{"compound": "tetragonal PbMg₂H₆", "space_group": "#123", "method": "HSE06", "unit-cell volume (9 atoms) [Å³]": 114.7, "volume per atom [Å³]": 12.75}
{"compound": "hexagonal KBF₄", "space_group": "#180", "method": "PBE", "unit-cell volume [Å³]": 347.0, "number of atoms in the cell": 18}
{"compound": "TiNb2N3", "space_group": "Cm", "method": "r2SCAN", "unit-cell volume [Å³]": 125.7, "number of atoms in the cell": 12, "volume per atom [Å³]": 10.48}
{"compound": "hexagonal Ta₃Hf₃GeSi₂", "space_group": "#189", "method": "GAM", "unit-cell volume (Z = 1) [Å³]": 155.0}
{"compound": "HfZr4In", "space_group": "Cmmm", "method": "PET-MAD-S 1.6 (machine-learned potential)", "unit-cell volume [Å³]": 271.2, "number of atoms in the cell": 12}
{"compound": "half-Heusler ScPtSn", "method": "PBEsol", "unit-cell volume [Å³]": 254.9, "number of atoms in the cell": 12}
{"compound": "monoclinic CaAl₂O₄", "space_group": "#11", "method": "SevenNet-0+D3(BJ) (machine-learned potential)", "unit-cell volume [Å³]": 145.9, "number of formula units Z": 2}
{"compound": "orthorhombic ordered Ga₀.₂Al₀.₈Sb", "space_group": "#44", "method": "r2SCAN", "unit-cell volume [Å³]": 586.8, "number of atoms in the cell": 20, "volume per atom [Å³]": 29.34}
{"compound": "rock-salt SnTe", "space_group": "Fm-3m", "method": "r2SCAN", "unit-cell volume [Å³]": 257.4, "number of atoms in the cell": 8, "volume per atom [Å³]": 32.18}
{"compound": "MoNi", "space_group": "P4/mmm", "method": "PBEsol", "unit-cell volume (Z = 1) [Å³]": 25.46}
{"compound": "tetragonal Ba₂SrLa₃Ca₆", "space_group": "#107", "method": "SOGGA", "unit-cell volume (24 atoms) [Å³]": 1020}
{"compound": "Al3Ga4N4P3", "space_group": "Imm2", "method": "MACE-MPA-0 (machine-learned potential)", "unit-cell volume (Z = 2) [Å³]": 418.6}
{"compound": "nickeline (NiAs)", "space_group": "#194", "method": "r2SCAN", "unit-cell volume (4 atoms) [Å³]": 56.36}
{"compound": "monoclinic ordered ZrGe₀.₅Si₁.₅N₄", "space_group": "#6", "method": "PBE", "unit-cell volume [Å³]": 181.4, "number of atoms in the cell": 14}
{"compound": "tetragonal SrAlAgSn₂", "space_group": "#119", "method": "r2SCAN+D3(BJ)", "unit-cell volume [Å³]": 254.1, "number of formula units Z": 2}
{"compound": "Sr2Pb", "space_group": "Pnma", "method": "r2SCAN", "unit-cell volume (12 atoms) [Å³]": 469.4, "volume per atom [Å³]": 39.12}
{"compound": "trigonal Ge₂Sb₂Te₂Se₃", "space_group": "#164", "method": "r2SCAN+D4", "unit-cell volume [Å³]": 246.7, "number of formula units Z": 1}
{"compound": "cubic Be₆Mn₈Si₆O₂₄SeS", "space_group": "#195", "method": "HISS", "remark": "not the ground state", "unit-cell volume [Å³]": 571.9, "number of atoms in the cell": 46}
{"compound": "cubic In₄As₃P", "space_group": "#215", "method": "r2SCAN+rVV10", "unit-cell volume [Å³]": 219.6, "number of formula units Z": 1}
{"compound": "cubic Co₆BSn₂", "space_group": "#225", "method": "MACE-MPA-0 (machine-learned potential)", "unit-cell volume (Z = 4) [Å³]": 434.0, "volume per atom [Å³]": 12.06}
{"compound": "orthorhombic B₃AlSb₄", "space_group": "#38", "method": "PBEsol+D3", "unit-cell volume (16 atoms) [Å³]": 324.2}
{"compound": "Zn2NiO3", "space_group": "P-3m1", "method": "r2SCAN+rVV10", "unit-cell volume [Å³]": 56.47, "number of formula units Z": 1}
{"compound": "pyrophanite (MnTiO₃)", "method": "r2SCAN+U", "unit-cell volume (hexagonal axes) [Å³]": 327.3, "number of formula units Z": 6}
{"compound": "C4H4CoN2O6V2", "space_group": "C2/c", "method": "r2SCAN+rVV10", "unit-cell volume [Å³]": 808.6, "number of formula units Z": 4}
{"compound": "two-layer pseudowollastonite (CaSiO3)", "space_group": "C2/c", "method": "r2SCAN0", "unit-cell volume (60 atoms) [Å³]": 783.0}
{"compound": "Sn4Ge2Se3Te3", "space_group": "P3m1", "method": "PET-OMat-S (machine-learned potential)", "unit-cell volume (12 atoms) [Å³]": 349.4}
{"compound": "hexagonal Cr₂O₃", "space_group": "#182", "method": "r2SCAN+U", "unit-cell volume (30 atoms) [Å³]": 291.0}
{"compound": "rhombohedral Y₂RuIr₃", "space_group": "#166", "method": "r2SCAN", "unit-cell volume (hexagonal axes) [Å³]": 320.9, "number of formula units Z": 3}
{"compound": "cubic Cs₄MoS₄", "space_group": "#215", "method": "PBEsol", "unit-cell volume (Z = 1) [Å³]": 323.4}
{"compound": "CoAsS", "space_group": "Pmn21", "method": "PBE", "unit-cell volume [Å³]": 89.40, "number of atoms in the cell": 6}
{"compound": "rhombohedral PbSnP₂", "space_group": "#160", "method": "PET-OMAD-S+D3(BJ) (machine-learned potential)", "unit-cell volume (hexagonal axes) [Å³]": 341.4, "number of atoms in the cell": 12}
{"compound": "orthorhombic CuInSiO₄", "space_group": "#24", "method": "r2SCAN", "unit-cell volume (Z = 4) [Å³]": 343.2}